| formula | symmetry | functional | remark | mixing enthalpy (reference states: Te and Se, both in space group P3121) [meV/atom] |
|---|---|---|---|---|
| monoclinic TeSe | C2, No. 5 | PBEsol | doubtful | -18.63 |